CuHgCa2P2 [P-6m2] by PBEsol -> cell volume V 121.5 Å³, number of atoms in the cell 6